Simulation summary

r²SCAN predicts that Ba2MgAu4Ga3 (#115) has a bare plasma frequency ωpl of 4.09 eV, a root-mean-square Fermi velocity of 4.71 ×10⁵ m/s, a resistivity–mean free path product (ρλ) of 15.4 ×10⁻¹⁶ Ω m², a lowest Drude plasma frequency of 4.05 eV, a plasma frequency along the direction where it is highest of 4.11 eV and a product of bulk resistivity and mean free path (ρ0λ) along the optimal axis of 14.2 ×10⁻¹⁶ Ω m².
HSE12 predicts that the (100) surface of CsNa2CuS2 (I4/mmm) (9.9 Å film) has a surface ionization energy of 4.6 eV.